Computed values

crystal; space group; case; method; remark; result
Sc6GeS5; C2/m; -; r²SCAN; -; "position of the reflectivity dip 670 nm; dip reflectance 17 %"
C16H20N10O4S2Zn; P-1; -; r2SCAN+rVV10; -; electron band mass 7.40 m_0
zinc-blende GaAs; F-43m; Ta on Ga's site; DD-RSH-CAM; -; emission linewidth at room temperature for electron capture by the +1 charge state 0.19 eV
Sr2MnRhO6; I4/m; -; r2SCAN+U; -; total magnetic moment per atom 0.42 μ_B/atom
TeSe3O; P1; -; r²SCAN; -; calculated E_g (direct) 1.480 eV
Hf3Ir2PdAl3; P-62m; -; r²SCAN; -; "intensity reflection coefficient at 450 nm 51 %; intensity reflection coefficient at 550 nm 48 %; intensity reflection coefficient at 633 nm 54 %; intensity reflection coefficient at 650 nm 54 %"
Mg4(CN2)N2; Pnma; -; r²SCAN; -; "electron effective mass m_n* (density of states) 0.45 m_0; CB effective density of states at room temperature 7.5e+18 per cm³; energy distance from the lowest conduction band to the next 0.65 eV; effective mass of holes 1.1 m_0; density-of-states mass m_d* for holes 3.2 m_0; N_v at room temperature 1.4e+20 per cm³"
TlFeSe2; C2/m; at a temperature of 300 K; r2SCAN+rVV10; -; "κ_lat 0.67 W m⁻¹ K⁻¹; κ_L (isotopically pure) 0.68 W m⁻¹ K⁻¹; polycrystalline lattice thermal conductivity (100 nm grain size) 0.62 W m⁻¹ K⁻¹; lattice thermal diffusivity 0.44 mm²/s; isochoric heat capacity Cv 1.53 MJ/(m³ K); anharmonic phonon line width in % of frequency (heat-capacity-weighted average) 7.3"
α-zinc orthovanadate; -; Co_Zn (site 1 of 2), 1 of 6 replaced; mBJ; -; "total spin moment m_s of the cell 3 Bohr magnetons; largest on-site spin moment 2.773 Bohr magnetons"
Ge-Te-Se-Si glass (31 at.% Te, 20 at.% Se and 10 at.% Si, balance Ge); -; -; r2SCAN with HSE06's shift; a learned potential made the glass; n (λ = 1550 nm) 3.904
CrNi6Pt2; C2/m; -; r²SCAN; -; "net magnetization 0.82 T; P(E_F) -29 %"
Ti3Pd2Sn3; P-62m; -; HSE06; -; calculated VBM–CBM gap 0.00 eV
Na2MnSnSe4; I-4; -; HSE06; doubtful: it relaxed to a cell whose proportions differ from the given one's by over 8%; electron band mass 0.32 m_0
TaNb8; I4/mmm; -; r²SCAN; -; cell volume per atom 18.0 A^3/atom
Sr2Au3Ga; Pmm2; -; HSE06; -; density of states within about 0.4 eV of the Fermi energy 0.452 states/eV per atom
RuAuP; F-43m; -; PBEsol; -; "density of states within about 0.2 eV of the Fermi energy 0.570 states/eV per atom; Fermi-surface average of v_F 4.560 10⁵ m/s; shear modulus (VRH average) 40.29 GPa; isotropic Young's modulus in the Voigt–Reuss–Hill (VRH) scheme 113.4 GPa; C11 275.0 GPa; C12 168.3 GPa"